formula	symmetry	case	functional	remark	result
Na1 O6 Sr3 Ta1	R3̄c, No. 167	for T = 300 K	r²SCAN	-	lattice thermal conductivity (a) 4.0 W/(m K); lattice thermal conductivity (b) 4.0 W/(m K); lattice thermal conductivity (c) 4.6 W/(m K)
Ba3 Ge2 Mg1	Ibam, No. 72	-	r2SCAN + SOC	The undoped crystal's own electrons and holes change the coefficient by 10 μV/K or more up to 10¹⁹ per cm³ at 600 K and up to 10²⁰ at 900 K, and the second set's often at heavier doping and lower temperature too. Those values, of which some even have their sign reversed, hang on the gap, and on giving electrons and holes the same relaxation time. r2SCAN usually makes a gap too narrow. HSE06 gives these bands a gap of 0.46 eV	undoped Seebeck coefficient (a, 300 K) -220 μV/K; undoped Seebeck coefficient (a, 600 K) -161 μV/K; undoped Seebeck coefficient (a, 900 K) -139 μV/K; undoped Seebeck coefficient (b, 300 K) -53 μV/K; undoped Seebeck coefficient (b, 600 K) -52 μV/K; undoped Seebeck coefficient (b, 900 K) -91 μV/K